## LaCuCdAs2 (space group P3m1)
DFT-r2SCAN results
unit-cell volume: 116.3 Å³
number of formula units Z: 1
volume per atom: 23.27 Å³

## Ag2MnSnS4 (space group I-4)
DFT-r2SCAN results
unit cell volume: 377.6 Å³
number of atoms in the cell: 16
volume per atom: 23.60 Å³

## Al₃GaN₃P (space group P1)
DFT-r2SCAN results
volume of the unit cell: 202.4 Å³
number of atoms in the cell: 16

## Sc₃NbO (space group Pm-3m)
SCAN+rVV10 results
unit cell volume: 86.03 Å³
number of formula units Z: 1

## AlB2-type TiB₂ (space group P6/mmm)
SevenNet-0 (machine-learned potential) results
volume of the conventional unit cell (Z = 1): 25.77 Å³

## zincblende CoN
SevenNet-0 (machine-learned potential) results
volume of the conventional unit cell: 77.14 Å³
number of atoms in the cell: 8

## ordered HgS₀.₆Se₀.₄ (space group Cm)
DFT-r2SCAN results
unit cell volume (20 atoms): 550.4 Å³

## PuOs2Si2 (space group I4/mmm)
DFT-r2SCAN results
unit-cell volume: 169.8 Å³
number of formula units Z: 2
volume per atom: 16.98 Å³

## UHf₄N₆ (space group Cmcm)
DFT-r2SCAN results
unit cell volume: 546.9 Å³
number of formula units Z: 4

## CuCrF₆ (space group R-3)
r2SCAN+U results
volume of the conventional unit cell (hexagonal axes): 265.4 Å³
number of formula units Z: 3

## MgZn₃S₂Se₂ (space group Amm2)
DFT-PBEsol results
volume of the conventional unit cell: 345.3 Å³
number of atoms in the cell: 16
volume per atom: 21.58 Å³

## ScTi₃CoPd₁₁ (space group Amm2)
DFT-r2SCAN results
unit cell volume (32 atoms): 473.6 Å³
volume per atom: 14.80 Å³